First-principles data

sodium titanium disulfide (NaTiS2) (R-3m, No. 166) | PET-OMAD-S (machine-learned potential) | softest optical mode frequency at q = 0 (negative if unstable) 151.8 cm^-1 | average linear thermal expansion coefficient at room temperature 15.63 ppm/K | in-plane (⊥ c) coefficient of linear thermal expansion at room temperature 17.58 ppm/K | c-axis coefficient of thermal expansion (CTE) at room temperature 11.73 ppm/K | thermodynamic Grüneisen parameter γth at room temperature 1.385 | Cp (300 K) 92.48 J/(mol K)
Na2O (Fm-3m), at 5 GPa | PET-OMAD-S (machine-learned potential) | softest optical mode frequency at q = 0 (negative if unstable) 266.8 cm^-1 | average linear thermal expansion coefficient at room temperature 16.34 ppm/K | thermodynamic Grüneisen parameter γth at room temperature 1.192 | Cp (300 K) 66.30 J/(mol K) | 298.15 K entropy 68.49 J/(mol K) [observed: Na2O (Fm-3m) at ambient pressure: heat capacity 69.1 J/(mol K) (298 K), standard entropy 75.1 J/(mol K) (298 K)]
LiMgRhSn (F-43m, No. 216) | PET-OMAD-S (machine-learned potential) | softest optical mode frequency at q = 0 (negative if unstable) 146.9 cm^-1 | average linear thermal expansion coefficient at room temperature 14.57 ppm/K | thermodynamic Grüneisen parameter γth at room temperature 1.695 | Cp (300 K) 92.60 J/(mol K) | 298.15 K entropy 120.44 J/(mol K)
TcRhSb2 (P21/c), element: Sb | a learned potential, harmonic, on a structure that the potential relaxed and DFT didn't | upper edge divided by lower edge of the lowest-frequency gap in the phonon spectrum computed with a machine-learning force field (1 without a gap) 1 | vibrational zero-point energy calculated with a machine learning force field 28.6 meV atom⁻¹ | vibrational entropy at 298 K by a learned potential 140.8 J/(mol K) | MLIP-predicted mean antimony phonon frequency 150 cm^-1 | 1D u_rms (Sb, 298 K, ML potential) 0.074 Å
B2 HfOs, temperature: 1300 | self-consistent phonons (a learned potential corrected by r²SCAN, on DFT's structure as the potential relaxed it when warm) | SCPH vibrational entropy S_vib at 1300 K (r2SCAN-corrected potential) 143.4 J/(mol K) | minimum T with no imaginary phonon modes (SCPH + r²SCAN-corrected MLIP) 0.0 K | degree of anharmonicity σ at 1300 K from SCPH with a machine-learned potential corrected to r2SCAN, neglecting zero-point vibrations 0.21
MgAg2In (Fm-3m) | PBEsol | softest optical mode frequency at q = 0 (negative if unstable) 86.29 cm^-1 | average linear thermal expansion coefficient at room temperature 23.00 ppm/K | thermodynamic Grüneisen parameter γth at room temperature 2.607 | Cp (300 K) 102.28 J/(mol K) | 298.15 K entropy 174.84 J/(mol K)
zircon (ZrSiO4) | LDA | softest optical mode frequency at q = 0 (negative if unstable) 123.5 cm^-1 | average linear thermal expansion coefficient at room temperature 2.318 ppm/K | thermodynamic Grüneisen parameter γth at room temperature 0.629 | Cp (300 K) 99.66 J/(mol K) | 298.15 K entropy 84.24 J/(mol K) [observed: linear thermal expansion coefficient 4.5 10⁻⁶/K (zircon, 293 to 1273 K), Grüneisen parameter 0.99 (zircon, from thermal expansion, bulk modulus and specific heat, from elastic constants), heat capacity 98.4 J/(mol K) (zircon, 298 K), standard entropy 84 J/(mol K) (zircon, 298 K)]
NiAs-type ScTe (P63/mmc) | PBEsol | softest optical mode frequency at q = 0 (negative if unstable) 120.0 cm^-1 | average linear thermal expansion coefficient at room temperature 12.01 ppm/K | in-plane (⊥ c) coefficient of linear thermal expansion at room temperature 12.48 ppm/K | c-axis coefficient of thermal expansion (CTE) at room temperature 11.05 ppm/K | thermodynamic Grüneisen parameter γth at room temperature 1.507 | Cp (300 K) 49.48 J/(mol K)
Y2SbAs (R-3m, No. 166) | r²SCAN+rVV10, harmonic, at constant volume | constant-volume heat capacity at 298 K (r2SCAN, harmonic approximation) 96.0 J/(mol K)
LaNi2P2 (I4/mmm) | PBEsol, harmonic, at constant volume | PBEsol harmonic phonon heat capacity CV at 298 K 114.0 J/(mol K)
SrMg2Sb2 (P-3m1, No. 164) | PBEsol | 298.15 K entropy 188.20 J/(mol K)
rock-salt CsF (Fm-3m) | PBE | average linear thermal expansion coefficient at room temperature 43.44 ppm/K | thermodynamic Grüneisen parameter γth at room temperature 1.920 | Cp (300 K) 52.52 J/(mol K) | 298.15 K entropy 97.12 J/(mol K) [observed: linear thermal expansion coefficient 33.6 10⁻⁶/K (NaCl structure, 250 K), Grüneisen parameter 1.49 (NaCl structure, 298 K, thermal expansion data), heat capacity 51.1 J/(mol K) (298 K), standard entropy 92.8 J/(mol K) (298 K)]